{"formula": "Fe5Ni", "sg": "P4/mmm", "case": "-3% uniaxial strain along [001]", "xc": "rev-vdW-DF2", "remark": "not the ground state", "net magnetization [Bohr magnetons per atom]": 2.16}
{"formula": "filled skutterudite LaOs4Sb12", "xc": "revTPSS", "net magnetization [Bohr magnetons per atom]": 0.00}
{"formula": "La3SCl3", "sg": "Pm-3m", "xc": "r2SCAN+rVV10", "net magnetization [Bohr magnetons per atom]": 0.00}
{"formula": "Rh-V-Ga compound Rh2VGa", "sg": "I4/mmm", "xc": "r2SCAN", "net magnetization [Bohr magnetons per atom]": 0.12}
{"formula": "Ti-Mn-Co compound Ti2MnCo3", "sg": "P-3m1", "xc": "r2SCAN", "net magnetization [Bohr magnetons per atom]": 0.99}
{"formula": "wolframite-type NiMoO4", "sg": "P2/c", "case": "-3% biaxial strain in the (001) plane, other dimensions held", "xc": "r2SCAN", "net magnetization [Bohr magnetons per atom]": 0.33}
{"formula": "MnAlB (manganese aluminum boride)", "sg": "C2/m", "xc": "r2SCAN", "net magnetization [Bohr magnetons per atom]": 0.00}
{"formula": "scacchite (manganese(II) chloride)", "sg": "R-3m", "xc": "r2SCAN+U+rVV10", "net magnetization [Bohr magnetons per atom]": 0.00}
{"formula": "Ge3Se4", "sg": "P21/m", "xc": "r2SCAN+rVV10", "net magnetization [Bohr magnetons per atom]": 0.00}
{"formula": "Pd4Pt16As5Se11", "sg": "P1", "xc": "r2SCAN", "net magnetization [Bohr magnetons per atom]": 0.00}
{"formula": "Sc-Hf-Sn compound ScHfSn", "sg": "P63/mmc", "xc": "r2SCAN", "net magnetization [Bohr magnetons per atom]": 0.22}
{"formula": "RaMn2F6 (radium manganese fluoride)", "sg": "P-31m", "xc": "r2SCAN+U", "net magnetization [Bohr magnetons per atom]": 1.11}